C10H16F6N10O2Si (P-1) / r²SCAN+rVV10 / ΔE$_{hull}$ 103 meV/atom / cohesive energy of the solid 4.74 eV per atom / mass per unit volume 1.87 g/cc
MgIr$_2$Ga$_3$ (Cmmm) / r2SCAN / bare conduction-electron plasma energy E$_p$ 6.09 eV / lowest bare plasma energy over all polarisations 5.52 eV / lowest bulk plasmon energy 15.22 eV / plasmonic FOM (−Re ε/Im ε) at 633 nm 0.88 / solar energy absorption of an opaque layer 39 % / luminous transmittance T$_{lum}$ for a 10 nm thin film 62 %
InGaSb2 (Cm) / PET-OMat-S+D3(BJ) (machine-learned potential) / cell volume per atom 31.8 Å3/atom
monolayer In2Se3-oct stacked on monolayer platinum dioxide / r²SCAN+rVV10 / interface binding energy 14.6 meV/Å² / interlayer spacing 3.00 angstrom / interface dipole Δ -0.144 eV
YMg$_2$Au$_2$ (P2$_1$/m) / r2SCAN / real relative permittivity (n² − k²) at 633 nm -8.9 / ε$_2$ at 633 nm 13
BiPdIn$_2$S$_6$ (P2$_1$/m) / HSE06 / computed bandgap 0.00 eV
Y$_5$Ni$_2$Te$_2$ (Cmcm) / r²SCAN+rVV10 / Drude plasma energy ħΩ_p 1.68 eV / square root of the mean-square Fermi velocity 1.90 ×10⁵ m/s / electrical resistivity times electron MFP 35.9 ×10⁻¹⁶ Ω m² / smallest principal plasma frequency 1.35 eV / largest principal plasma frequency 2.11 eV / figure of merit ρλ along the optimal transport axis 23.8 ×10⁻¹⁶ Ω m²
Eu$_4$As$_2$O (I4/mmm) / r²SCAN+rVV10 / centroid of the Eu-projected phonon DOS 84 cm⁻¹ / centroid of the As-projected phonon DOS 120 cm⁻¹ / centroid of the O-projected phonon DOS 308 cm⁻¹
LaTcO$_5$ (I4$_1$/amd) / HSE06 / computed bandgap 3.11 eV
BaMnF$_4$ (Cmc2$_1$) / r²SCAN+U / m$_e$* 0.57 m_0
L12 Ag$_3$In, substitutional Pd impurity at the Ag site (Pd$_\text{Ag}$), site fraction 1/24 / r2SCAN / lattice parameter a 4.177 angstrom / average of the 12 shortest interatomic distances from the doping site 2.929 angstrom / volumetric strain based on volume per atom -0.574 %
SrPtSn$_2$ (Immm) / r2SCAN / cell volume per atom 25.5 Å3/atom
LaYCu (I4mm) / r2SCAN / energy width ΔE of the hyperbolic window 0.00 eV / average interband contribution to Im(ε) in the 800–2500 nm range 45
NbVAl2 (P4/mmm), neutral V vacancy, 32-atom cell, from the pure elements / r2SCAN / E$_{form}$ 1.30 eV
Pa (Fm-3m) / r2SCAN / small-sphere absorption in water over the 400–700 nm range 8.0 μm²/μm³ / small-sphere absorption in water over the 700–1350 nm range 2.3 μm²/μm³
AcRhSbO (P4/nmm) / r2SCAN / Rh atomic magnetic moment μ(Rh) 0.27 μB
BaAgCuSiSe4 (Cc), temperature: 300 / Boltzmann equation in the hybrid HSE06 / directionally averaged HSE06 κ$_L$ at 300 K 0.59 W/(m K) / smallest principal value of the HSE06 BTE lattice thermal conductivity tensor at 300 K 0.55 W/(m K) / κ$_{ph}$ anisotropy ratio (max/min, 300 K, HSE06-BTE) 1.18 / average phonon linewidth as a percentage of frequency at 300 K from a BTE calculation at the HSE06 level 6.54 % / coherence fraction κ$_C$/κ$_L$ at 300 K (HSE06, BTE) 30.04 %
FeIrO$_4$ (P2/c) / r²SCAN+U / Bader volume averaged over Fe sites 7.6 Å3 / Bader volume averaged over Ir sites 11.3 Å3 / Bader volume averaged over O sites 11.0 Å3
HfTi$_2$Cr$_2$N$_5$ (R3m), (10-10)-plane biaxial strain: -1.2% / PBEsol+DMFT / highest long-lived on-site d-electron moment in the paramagnetic (PM) phase 2.180 μB / largest instantaneous d-shell magnetic moment 2.612 μB
LiPbP$_3$O$_9$ (P-1), temperature: 300 K / r2SCAN / median speed of heat-carrying phonons along the lowest-κ direction 1.3 km/s
Cs4Na2SbP (P-6m2) / N12 (remark: doubtful) / m$_h$* (harmonic average over directions) 0.671 m_0
P4/nmm BiOI(001) on P4/nmm BiOCl(001) / r²SCAN+rVV10 / work per unit area to separate the interface into two free surfaces 0.322 J m⁻² / smallest cross-interface atomic separation 3.86 angstrom / interface dipole Δ -0.317 eV
Mg$_4$AlSn (P4/mmm) / r2SCAN / modulus of rigidity 25.9 GPa / Young's modulus 64.8 GPa / transverse contraction ratio 0.25 / mass per unit volume 2.68 g/cc / bulk modulus B 43.4 GPa / universal elastic anisotropy index 0.20
PuS3 (P21/m) / r²SCAN+rVV10 / magnetisation μ$_{0M}$ 0.50 T
Ca$_2$AuZn$_3$ (Fmmm) / r2SCAN / interband contribution to ε$_2$ at 3 eV 5.6 / interband contribution to ε$_2$ at 5 eV 5.8
CuScTe$_2$ (P2/m) / r²SCAN+rVV10 / Cu 3d contribution to N(E$_F$) in states per eV per Cu atom 0.005 / Sc 3d contribution to N(E$_F$) in states per eV per Sc atom 0.017 / Te 5s contribution to N(E$_F$) in states per eV per Te atom 0.00 / Te 5p contribution to N(E$_F$) in states per eV per Te atom 0.010
ferroelectric orthorhombic ZrO$_2$, substitutional Si impurity at the O site (Si$_\text{O}$), 4a site at x = 0.13, y = 0.43, z = 0.36, growth conditions giving the lowest defect formation energy / r²SCAN with HSE06 band edges (remark: further charges may be stable) / formation energy E$_f$ of the defect with charge +4 for a Fermi level at the top of the valence band -8.97 eV / formation energy E$_f$ of the defect with charge +3 for a Fermi level at the top of the valence band -5.32 eV / formation energy E$_f$ of the defect with charge +2 for a Fermi level at the top of the valence band -2.16 eV / formation energy E$_f$ of the defect with charge +1 for a Fermi level at the top of the valence band 1.68 eV / formation energy E$_f$ of the defect with charge 0 for a Fermi level at the top of the valence band 5.55 eV / formation energy E$_f$ of the defect with charge -1 for a Fermi level at the top of the valence band 10.22 eV
Li3CeBi2 (P-3m1) / r2SCAN / m$_e$* 0.53 m_0
BaAg$_2$Ga$_3$ (P6/mmm) / v2-sregTM (remark: doubtful) / density of states N(E) averaged over approximately E$_F$ ± 0.2 eV 0.407 states/eV per atom
HfNbMn$_2$ (I4/mmm) / r2SCAN / interband contribution to ε$_2$ at 3 eV 15 / interband contribution to ε$_2$ at 5 eV 8.7
AgSc$_5$Te$_8$ (F-43m) / r²SCAN+rVV10 / K/μ 3.92 / speed of sound (longitudinal) 3.68 km/s / transverse elastic wave velocity v$_t$ 1.60 km/s / average sound speed v$_{avg}$ 1.81 km/s / T$_{Debye}$ 171 K / theoretical minimum κ$_L$ 0.39 W/(m K)
AuGeAs$_2$ (C2/m), (010)-plane biaxial strain: +1.5% / PBEsol / lowest zone-center optical phonon frequency (negative if imaginary) 44.61 cm⁻¹